At the r2SCAN with independent particles and G0W0's gap, where absorption reaches 1 per μm level, Sn$_{13}$O$_{24}$ in No. 84 (gap: G0W0, wavelength: 589, thickness: 500) (remark: by direct transitions alone, 1.76 eV above the indirect gap) shows a photon energy at which absorption reaches 1 per μm of 3.22 eV.
At the r2SCAN with independent particles and HSE06's gap, where absorption reaches 1 per μm level, Mg3Te2Se in Cmc21 shows a photon energy at which absorption reaches 1 per μm of 3.43 eV.